- Mg2HgZnO4 (space group P4mm): vdW-DF-cx (remark: doubtful: it relaxed to a cell whose proportions differ from the given one's by over 8%) cell volume V 90.30 Å³, number of formula units Z 1